DFT results

Task: estimate the r2SCAN meta-GGA result for orthorhombic Sr2ZnScO5 [No. 36].
Answer: nearest neighbours (Zn–O) 1.92 Å, nearest neighbours (Sc–O) 2.10 Å and nearest neighbours (Sr–O) 2.47 Å

Task: estimate the r2SCAN meta-GGA result for orthorhombic Ag2Zn4Al5 [No. 55].
Answer: nearest neighbours (Ag–Zn) 2.63 Å, nearest neighbours (Zn–Zn) 2.68 Å, nearest neighbours (Zn–Al) 2.69 Å and nearest neighbours (Ag–Al) 2.74 Å

Task: estimate the r2SCAN meta-GGA result for orthorhombic iron diantimonide (FeSb2) [No. 58].
Answer: nearest neighbours (Fe–Sb) 2.59 Å

Task: estimate the r2SCAN meta-GGA result for hexagonal ZrNi2Al3 [No. 191].
Answer: nearest neighbours (Ni–Al) 2.44 Å and nearest neighbours (Zr–Ni) 2.94 Å

Task: estimate the r²SCAN+rVV10 result for trigonal RbKNbCl6 [No. 163].
Answer: nearest neighbours (Nb–Cl) 2.43 Å, nearest neighbours (K–Cl) 3.11 Å and nearest neighbours (Rb–Cl) 3.23 Å

Task: estimate the r²SCAN+rVV10 result for SnSbTe4 [C2/m].
Answer: nearest neighbours (Sn–Te) 3.00 Å and nearest neighbours (Sb–Te) 3.03 Å

Q: What does r2SCAN meta-GGA give for monoclinic Ba2Ag [No. 12]?
A: The nearest neighbours (Ag–Ag) is 3.02 Å and the nearest neighbours (Ba–Ag) is 3.45 Å.

Task: estimate the r²SCAN+rVV10 result for Ba5P2O2 [Ima2].
Answer: nearest neighbours (Ba–O) 2.49 Å and nearest neighbours (Ba–P) 3.19 Å

Q: What does r2SCAN meta-GGA give for orthorhombic LiB15 [No. 74]?
A: The nearest neighbours (B–B) is 1.60 Å and the nearest neighbours (Li–B) is 2.44 Å.

Task: estimate the r2SCAN meta-GGA result for orthorhombic Sc2AuZn3 [No. 69].
Answer: nearest neighbours (Zn–Zn) 2.47 Å, nearest neighbours (Au–Zn) 2.58 Å, nearest neighbours (Sc–Zn) 2.94 Å and nearest neighbours (Sc–Au) 2.97 Å

Q: What does r²SCAN+rVV10 give for Rb2Sn2BiAs [P3m1]?
A: The nearest neighbours (Sn–As) is 2.80 Å, the nearest neighbours (Sn–Bi) is 2.93 Å, the nearest neighbours (Rb–As) is 3.45 Å and the nearest neighbours (Rb–Bi) is 3.67 Å.

Q: What does r2SCAN meta-GGA give for triclinic AgPd(BF4)F2 [No. 1]?
A: The nearest neighbours (B–F) is 1.37 Å, the nearest neighbours (Pd–F) is 1.91 Å and the nearest neighbours (Ag–F) is 2.27 Å.

Q: What does r2SCAN meta-GGA give for cubic OsBe4Si [No. 216]?
A: The nearest neighbours (Be–Be) is 2.12 Å, the nearest neighbours (Be–Si) is 2.49 Å and the nearest neighbours (Os–Be) is 2.49 Å.

Task: estimate the r²SCAN+rVV10 result for hexagonal ordered In0.25Ga0.75Se [No. 186].
Answer: nearest neighbours (Ga–Ga) 2.43 Å, nearest neighbours (Ga–Se) 2.47 Å and nearest neighbours (In–Se) 2.60 Å

Q: What does r2SCAN meta-GGA give for orthorhombic ScRuAl [No. 62]?
A: The nearest neighbours (Ru–Al) is 2.56 Å and the nearest neighbours (Sc–Ru) is 2.76 Å.

Q: What does r²SCAN+U give for orthorhombic Y2FeRuO7 [No. 74]?
A: The nearest neighbours (Ru–O) is 1.93 Å, the nearest neighbours (Fe–O) is 2.00 Å and the nearest neighbours (Y–O) is 2.18 Å.

Q: What does r2SCAN meta-GGA give for trigonal ordered Mg0.125Zn0.875O [No. 156]?
A: The nearest neighbours (Mg–O) is 1.96 Å and the nearest neighbours (Zn–O) is 1.97 Å.

Q: What does r2SCAN meta-GGA give for Pd8CuSi2 [C2/m]?
A: The nearest neighbours (Pd–Si) is 2.35 Å and the nearest neighbours (Pd–Cu) is 2.55 Å.

Q: What does r2SCAN meta-GGA give for cubic Sc2PdGa [No. 225]?
A: The nearest neighbours (Sc–Ga) is 2.88 Å and the nearest neighbours (Sc–Pd) is 2.88 Å.

Q: What does r2SCAN meta-GGA give for rhombohedral Sr6NiAu2 [No. 148]?
A: The nearest neighbours (Sr–Ni) is 3.00 Å and the nearest neighbours (Sr–Au) is 3.10 Å.

Q: What does r²SCAN+rVV10 give for trigonal tellurium disulfide (TeS2) [No. 164]?
A: The nearest neighbours (Te–S) is 2.68 Å.

Task: estimate the r2SCAN meta-GGA result for Pd14CuSi [Amm2].
Answer: nearest neighbours (Pd–Si) 2.46 Å, nearest neighbours (Pd–Cu) 2.52 Å and nearest neighbours (Pd–Pd) 2.67 Å

Task: estimate the r2SCAN meta-GGA result for tetragonal La3Fe2Si2N3 [No. 139].
Answer: nearest neighbours (Si–N) 1.77 Å, nearest neighbours (Fe–Si) 2.35 Å and nearest neighbours (La–N) 2.50 Å

Q: What does r2SCAN meta-GGA give for cubic Cu3FeS4 [No. 215]?
A: The nearest neighbours (Fe–S) is 2.23 Å and the nearest neighbours (Cu–S) is 2.28 Å.